{"compound": "tetragonal Ag2HgSiS4", "space_group": "I-42m", "system": "fluorine dopant on a sulfur site, defect formation energy minimized over growth conditions", "method": "r2SCAN with HSE06 band edges", "formation energy with Fermi level at valence band top (charge +1) [eV]": -0.12, "formation energy with Fermi level at valence band top (charge 0) [eV]": 1.36, "formation energy with Fermi level at valence band top (charge -1) [eV]": 2.11}
{"compound": "monoclinic CaBeSiO4", "space_group": "Cm", "method": "r2SCAN meta-GGA", "mean electron effective mass [m_e]": 0.56}
{"compound": "tetragonal KLi2AgI4", "space_group": "I-42m", "method": "r2SCAN+rVV10", "electrons per atom (filled shells, K 3p)": 6.0, "band centre from the valence band top (filled shells, K 3p) [eV]": -12.99, "electrons per atom (filled shells, Ag 4d)": 10, "band centre from the valence band top (filled shells, Ag 4d) [eV]": -2.31, "electrons per atom (filled shells, I 5p)": 5.6, "band centre from the valence band top (filled shells, I 5p) [eV]": -1.57}
{"compound": "orthorhombic BaY2MgO5", "space_group": "Immm", "method": "r2SCAN meta-GGA", "distance to the next valence band [eV]": 0.00}
{"compound": "amarantite Fe2O(SO4)2·7H2O", "method": "r2SCAN+U+rVV10", "hole mass (at 19° from c) [m_e]": 7.7, "hole mass (at 21° from the normal to the bc plane) [m_e]": 9.6, "hole mass (at 10° from the normal to the ac plane) [m_e]": 16}
{"compound": "ferroelectric CsH2PO4", "method": "r2SCAN meta-GGA", "remark": "signs depend on the cell's orientation", "piezoelectric strain coefficient (d14) [pC/N]": -0.1, "piezoelectric strain coefficient (d16) [pC/N]": -2.0, "piezoelectric strain coefficient (d21) [pC/N]": -0.3, "piezoelectric strain coefficient (d22) [pC/N]": 1.5, "piezoelectric strain coefficient (d23) [pC/N]": -4.0, "piezoelectric strain coefficient (d25) [pC/N]": 5.8}
{"compound": "cubic Cs2LiGdI6", "space_group": "Fm-3m", "method": "r2SCAN with spin–orbit coupling", "orbital moments (spins along a, Gd) [μB]": 0.024}
{"compound": "NdGa3(BO3)4", "space_group": "R32", "system": "Be on B's site, site 9e at 0.44 0 0.5", "method": "r2SCAN with HSE06 band edges", "remark": "further charges may be stable; 4f levels left out", "transition level above valence band (0/-1) [eV]": 1.38, "transition level below conduction band (0/-1) [eV]": 5.26}
{"compound": "trigonal Sb2Te(0001) on an α-W(110) substrate", "method": "r2SCAN+rVV10", "work of separation [J/m²]": 1.87, "shortest distance across [Å]": 2.64, "contact potential [eV]": -0.393}
{"compound": "orthorhombic MgCr6Ge6", "space_group": "Amm2", "method": "r2SCAN meta-GGA", "elastic constant (C44) [GPa]": 66.2, "elastic constant (C55) [GPa]": 84.8, "elastic constant (C66) [GPa]": 75.2}
{"compound": "tetragonal Sr2TaVO6", "space_group": "I4/m", "method": "r2SCAN+U", "net magnetic moment [μB/atom]": 0.00}
{"compound": "tetragonal Ru2PdGa4", "space_group": "I4/mmm", "method": "r2SCAN meta-GGA", "resistivity times mean free path along worst axis [×10⁻¹⁶ Ω m²]": 14.5}
{"compound": "Ca2SiS4", "space_group": "Ama2", "method": "r2SCAN meta-GGA", "bulk over shear modulus": 1.98, "longitudinal sound speed [km/s]": 5.33, "transverse sound speed [km/s]": 2.93, "mean sound speed [km/s]": 3.27, "Debye temperature [K]": 344, "minimum lattice thermal conductivity [W/(m K)]": 0.78}
{"compound": "KNiPdBr6", "space_group": "C2", "method": "r2SCAN+U+rVV10", "energy above hull [meV/atom]": 74, "density [g/cm³]": 4.23}
{"compound": "monoclinic CsAs3O6", "space_group": "P2_1", "method": "HSE06 hybrid DFT", "net magnetic moment [μB/atom]": 0.00}
{"compound": "trigonal TiSn3S3Se5", "space_group": "P3m1", "method": "HSE03", "theoretical smallest direct gap [eV]": 0.957}
{"compound": "Hg6Si2O7", "space_group": "C2/m", "system": "self-trapped electron", "method": "r2SCAN meta-GGA", "remark": "no self-trapped carrier was found", "trapping energy [eV]": 0.00}
{"compound": "orthorhombic La2SnSi", "space_group": "Amm2", "method": "r2SCAN meta-GGA", "elastic constant (C11) [GPa]": 115, "elastic constant (C12) [GPa]": 46.2, "elastic constant (C13) [GPa]": 40.1, "elastic constant (C22) [GPa]": 98.4, "elastic constant (C23) [GPa]": 47.6, "elastic constant (C33) [GPa]": 76.4}
{"compound": "triclinic NaScSn2F8", "space_group": "P-1", "method": "r2SCAN+rVV10", "field gradient Vzz (Na) [×10²¹ V/m²]": 2.45, "field gradient's asymmetry (Na)": 0.45, "quadrupole coupling size (Na) [MHz]": 6.17, "highest NQR line (Na) [MHz]": 3.19, "field gradient Vzz (Sc) [×10²¹ V/m²]": 3.08, "field gradient's asymmetry (Sc)": 0.81}
{"compound": "monoclinic Cs3RbPu2Br9", "space_group": "C2/m", "method": "r2SCAN+rVV10", "net magnetic moment [μB/atom]": 0.00}
{"compound": "tetragonal Cu5In", "space_group": "P4/mmm", "method": "r2SCAN meta-GGA", "mean Bader charge (Cu) [e]": -0.05, "mean Bader charge (In) [e]": 0.25}
{"compound": "TiAu5", "space_group": "Cmmm", "method": "SevenNet-l3i5 (machine-learned potential)", "remark": "doubtful: it relaxed to a cell whose proportions differ from the given one's by over 8%", "lowest optical phonon at the zone centre (negative if imaginary) [cm⁻¹]": 41.91}
{"compound": "orthorhombic Ta2CoAg", "space_group": "Pmm2", "method": "SevenNet-l3i5 (machine-learned potential)", "volume [Å³/atom]": 16.1}
{"compound": "tetragonal Ca2Ge7O16", "space_group": "P-4b2", "system": "nitrogen dopant on an oxygen site, most favourable growth environment for this defect, position 8i, (x, y, z) = (0.07, 0.86, 0.34)", "method": "r2SCAN with HSE06 band edges", "formation energy with Fermi level at valence band top (charge +3) [eV]": -1.42, "formation energy with Fermi level at valence band top (charge +2) [eV]": 0.21, "formation energy with Fermi level at valence band top (charge 0) [eV]": 2.79, "formation energy with Fermi level at valence band top (charge -1) [eV]": 5.41}
{"compound": "triclinic C14H10O4N2", "space_group": "P-1", "method": "r2SCAN+rVV10", "electron density of states mass [m_e]": 3.0, "effective density of conduction states at 300 K [per cm³]": 1.3e+20, "distance to the next conduction band [eV]": 1.47, "hole mass [m_e]": 17, "hole density of states mass [m_e]": 14, "effective density of valence states at 300 K [per cm³]": 1.3e+21}
{"compound": "tetragonal MgScTa", "space_group": "I4mm", "system": "cell parameters taken from MgScZr", "method": "r2SCAN meta-GGA", "lowest optical phonon at the zone centre (negative if imaginary) [cm⁻¹]": 160.9}
{"compound": "orthorhombic Ni3RhIr2", "space_group": "Fddd", "method": "r2SCAN meta-GGA", "states at the Fermi level [per eV per atom]": 1.13}
{"compound": "orthorhombic YAgHfS4", "space_group": "Imma", "method": "r2SCAN meta-GGA", "electron density of states mass [m_e]": 0.43, "effective density of conduction states at 300 K [per cm³]": 7e+18, "distance to the next conduction band [eV]": 0.24, "hole mass [m_e]": 0.56, "hole density of states mass [m_e]": 0.75, "effective density of valence states at 300 K [per cm³]": 1.6e+19}
{"compound": "P63/mmc Co(0001) on R-3m CaCN2(01-12)", "method": "r2SCAN+rVV10", "shortest distance across [Å]": 2.12, "interface dipole [eV]": 2.12}
{"compound": "tetragonal La2Pt4GaAs3", "space_group": "P-4m2", "method": "r2SCAN meta-GGA", "field gradient Vzz (La) [×10²¹ V/m²]": -3.49, "field gradient's asymmetry (La)": 0.31, "quadrupole coupling size (La) [MHz]": 17.4, "highest NQR line (La) [MHz]": 3.69, "field gradient Vzz (Ga) [×10²¹ V/m²]": -5.79, "field gradient's asymmetry (Ga)": 0.00}
{"compound": "Rb2PaF7", "space_group": "C2/c", "method": "r2SCAN meta-GGA", "shear modulus [GPa]": 13.7, "Young's modulus [GPa]": 36.8, "Poisson ratio": 0.34, "density [g/cm³]": 5.35, "hydrostatic bulk modulus [GPa]": 38.4, "universal anisotropy index": 2.1}
{"compound": "C4Cl2F6Te", "space_group": "C2/c", "method": "r2SCAN+D4", "formation energy [eV/atom]": -0.92}